DFT-PBEsol predicts that MgFeCl6 (R-3) (remark: doubtful) has a cell volume (hexagonal axes, 24 atoms) of 483.4 Å³.

DFT-r2SCAN gives Zn₃WO₅ (P1) a cell volume (Z = 6) of 649.6 Å³.

r2SCAN+rVV10 gives AlOI (Pca2₁) a cell volume of 271.3 Å³, a number of atoms in the cell of 12 and a volume per atom of 22.61 Å³.

DFT (LDA) gives LaAuSb (P6₃mc) a cell volume of 154.0 Å³ and a number of formula units Z of 2.

r2SCAN+D3(BJ) gives HfMoS₄ (R3m) a cell volume (hexagonal axes, 18 atoms) of 355.7 Å³.

DFT-r2SCAN predicts that PdNi₂Zn (P4/mmm) has a cell volume (4 atoms) of 49.13 Å³.

DFT-PBEsol predicts that Sr₂AuAs (Fm3̄m) has a cell volume (16 atoms) of 423.3 Å³.

rev-vdW-DF2 gives TaWS₄ (P6̄m2) a cell volume (6 atoms) of 112.2 Å³ and a volume per atom of 18.69 Å³.

r2SCAN+U+rVV10 gives Cu₅MnBr₁₂ (C2/m) a cell volume (36 atoms) of 906.8 Å³.

rev-vdW-DF2 predicts that SbSeBr (P6₃mc) has a cell volume of 180.7 Å³, a number of atoms in the cell of 6 and a volume per atom of 30.12 Å³.

PBE+D3(BJ) predicts that Hf3Ta2S2Se8 (Cm) has a cell volume of 669.6 Å³, a number of formula units Z of 2 and a volume per atom of 22.32 Å³.

DFT-PBE predicts that PdSn₄ (Ccce) has a cell volume (20 atoms) of 505.4 Å³.

DFT-HSE06 predicts that La2IrTe (R-3m) has a cell volume (hexagonal axes) of 361.5 Å³ and a number of atoms in the cell of 12.

r2SCAN+rVV10 predicts that MoOI₃ (P4₂/mnm) has a cell volume of 582.8 Å³ and a number of formula units Z of 4.

DFT (LDA) predicts that K₂ZnSe₂ (Ibam) has a cell volume of 545.6 Å³ and a number of atoms in the cell of 20.

DFT-r2SCAN predicts that LaGe (Cmcm) has a cell volume of 430.7 Å³ and a number of formula units Z of 8.